Cs2SiAs2 in Ibam | HSE06 | theoretical lowest direct bandgap 2.23 eV
rock-salt NaF, +1% biaxial strain in the (001) plane | WC | theoretical energy gap 6.2 eV; vs expt.: unstrained NaF (NaCl structure, Fm-3m): band gap = 11.6 eV
CrHf(BO3)2 in P-1 | PBE | largest local moment 3.13 Bohr magnetons | saturation magnetization 0.00 T | E(lowest non-FM order) − E(FM) -2 meV per magnetic atom
Li2PbZnO4 in I-4 | r²SCAN | atomic volume 12 A^3/atom
Cs2YInBr6 in P21/c | r²SCAN+rVV10 | atomic volume 39 A^3/atom
SnO in Fm-3 | r²SCAN with independent particles and HSE06's gap | ion-clamped dielectric constant within the independent-particle approximation (IPA) 3.21 | Abbe value 12.2 | polarization-dependent absorption edge shift 0.00 eV | abs. coeff. (589 nm) 0.00 per μm
LiCo2Sb3As3 in R-3 | PBE | magnetization M 0.0 Bohr magnetons per atom
Li2OsVO6 in Pnn2 | r²SCAN+U | density 5.78 g/cm3
AlVO4 in P3121 | r²SCAN | density 2.54 g/cm3 | atomisation energy per atom 6.10 eV/atom
defect chalcopyrite ZnGa2Se4 in I-4, temperature: 300, bands: hse06, carriers: holes, doping: 19 | AMSET (r²SCAN's bands fitted to HSE06's, with spin-orbit coupling) | hole POP scattering rate at 300 K (undoped crystal) 59.0 per ps | AMSET-predicted Seebeck coefficient α at n_h = 10¹⁹ cm⁻³ and T = 300 K 325 μV/K
ordered AlAs0.75Sb0.25 in P3m1 | PBEsol | atomic volume 24 A^3/atom
MgWO4 in C2/m | r²SCAN | density 5.94 g/cm3 | atomisation energy per atom 6.12 eV/atom; vs expt.: MgWO4 (P2/c): density = 6.89 g/cm³